Simulation summary

r²SCAN gives ordered TiSnTe1.5S0.5Se2 (space group P1, no. 1) a volume of the unit cell (12 atoms) of 397.5 Å³.